First-principles data

Cd2Sn2ZnSe5 (R3m)
functional: DFT (PBEsol)
cell volume V (hexagonal axes): 878.2 Å³
number of formula units Z: 3

SrCuCrAs2 (F222)
functional: DFT (r2SCAN)
unit cell volume (20 atoms): 410.6 Å³

Zr₁₆PbC₈BiTe₆ (Amm2, orthorhombic)
functional: DFT (r2SCAN)
volume of the unit cell: 1174 Å³
number of atoms in the cell: 64
volume per atom: 18.34 Å³

WAsO₄ (Pmc2₁, orthorhombic)
functional: r2SCAN+rVV10
conventional cell volume (24 atoms): 364.6 Å³

Nb₂CO (P3m1, trigonal)
functional: DFT (PBE)
unit cell volume: 55.20 Å³
number of formula units Z: 1
volume per atom: 13.80 Å³

Na₃CmV₂O₈ (P2₁/c, monoclinic)
functional: DFT (r2SCAN)
cell volume V: 393.1 Å³
number of atoms in the cell: 28

Pd₃Tl₂Se₂ (R3̄m, rhombohedral)
functional: rMS-RPBEl
unit cell volume (hexagonal axes): 448.0 Å³
number of atoms in the cell: 21

Ir₂ZnC₂ (I4/mmm, tetragonal)
functional: DFT (PBE)
volume of the conventional unit cell: 120.9 Å³
number of atoms in the cell: 10